orthorhombic V2TaNbO8 (C222) / PBEsol / unit cell volume 288.3 Å³ / number of formula units Z 2
Pd2NiSi6 (I4/mmm) / PET-OMat-S (machine-learned potential) / volume of the conventional unit cell 275.6 Å³ / number of atoms in the cell 18
hexagonal ZrRh3Ge2 (P63/mmc) / MACE-MPA-0 (machine-learned potential) / cell volume V 184.5 Å³ / number of formula units Z 2
La2NiRuO6 (P21/c) / r²SCAN+U / unit cell volume (20 atoms) 246.4 Å³ / volume per atom 12.32 Å³
orthorhombic CrSBr (Pmmn) / rev-vdW-DF2 / cell volume V (Z = 2) 132.3 Å³
AgIn2Au (I4mm) / PBEsol / unit cell volume 169.0 Å³ / number of formula units Z 2
hexagonal Li2Ba2SbBi (P-6m2) / HSE06 / volume of the conventional unit cell 195.1 Å³ / number of atoms in the cell 6 / volume per atom 32.51 Å³
NaAlAs (C2/m) / PBEsol / unit cell volume (12 atoms) 263.0 Å³
trigonal AlZr (P-3m1) / PET-OMat-S (machine-learned potential) / unit cell volume 81.45 Å³ / number of atoms in the cell 4
tetragonal Au3LiZn2 (P4/mmm) / AM05 / volume of the conventional unit cell (6 atoms) 90.25 Å³
HfZrS4 (C2/m) / r²SCAN+D3(BJ) / cell volume 269.3 Å³ / number of atoms in the cell 12
HfGaAl6 (Cmmm) / r2SCAN / conventional cell volume (Z = 2) 268.5 Å³
rhombohedral LuScO3 (R3m) / PBEsol / unit cell volume (hexagonal axes) 191.8 Å³ / number of formula units Z 3 / volume per atom 12.79 Å³
tetragonal LaMg2Sn2 (I4/mmm) / r2SCAN / volume of the unit cell 267.6 Å³ / number of formula units Z 2
monoclinic Y3BiS6 (P21/m) / r²SCAN+rVV10 / conventional cell volume (20 atoms) 443.0 Å³
trigonal Sc3BiSb2 (P-3m1) / r2SCAN / cell volume V (Z = 1) 156.1 Å³
cubic MgZrPdAg (F-43m) / r2SCAN / cell volume V (Z = 4) 289.7 Å³
tetragonal CsNaSe (P4/nmm) / r²SCAN+rVV10 / cell volume V (Z = 2) 196.8 Å³ / volume per atom 32.80 Å³
trigonal TaNbS2Te2 (P3m1) / rev-vdW-DF2 / unit cell volume 275.0 Å³ / number of formula units Z 2
orthorhombic CuPd3O4 (Pmna) / r²SCAN+rVV10 / volume of the unit cell 190.4 Å³ / number of formula units Z 2 / volume per atom 11.90 Å³
cubic Y4AlSe3 (Pm-3m) / r2SCAN / unit cell volume 198.3 Å³ / number of formula units Z 1
orthorhombic ScFe6Ga6 (Immm) / LDA / volume of the conventional unit cell 332.1 Å³ / number of formula units Z 2 / volume per atom 12.77 Å³
monoclinic Zr6Ni2N (C2/m) / r2SCAN / volume of the conventional unit cell 324.0 Å³ / number of formula units Z 2
tetragonal Ba2TiTaO6 (P4/mmm) / MACE-MPA-0 (machine-learned potential) / volume of the conventional unit cell (Z = 1) 138.2 Å³ / volume per atom 13.82 Å³
orthorhombic MoAg (Cmme) / PBE / volume of the unit cell (8 atoms) 135.3 Å³
tetragonal FePt2Ga (P4/mmm) / PBEsol / unit cell volume 55.90 Å³ / number of atoms in the cell 4
Sc2PdCu2 (I4/mmm) / HSE06 / conventional cell volume (10 atoms) 163.9 Å³
hexagonal KGeAsCl2 (P-6m2) / MACE-MPA-0 (machine-learned potential) / cell volume 152.1 Å³ / number of atoms in the cell 5
trigonal Mg2ZrRh3 (P-3m1) / r2SCAN / unit cell volume 93.96 Å³ / number of formula units Z 1
monoclinic Fe2Ni3 (C2/m) / EAM (force field) / conventional cell volume (Z = 2) 106.1 Å³ / volume per atom 10.61 Å³
orthorhombic Hf2TiO6 (Immm) / PET-OMAD-S (machine-learned potential) / volume of the conventional unit cell (18 atoms) 182.1 Å³
hexagonal TiAg2 (P6/mmm) / r2SCAN / unit cell volume 50.80 Å³ / number of formula units Z 1 / volume per atom 16.93 Å³